Task: estimate the r2SCAN + spin-orbit coupling result for Ca3Ga2Ge3O12 in Ia-3d.
Answer: valence-band spin splitting 0.00 meV, α (VB spin splitting) 0.00 eV Å, spin splitting ΔCB 0.00 meV and conduction-band spin-splitting coefficient α 0.00 eV Å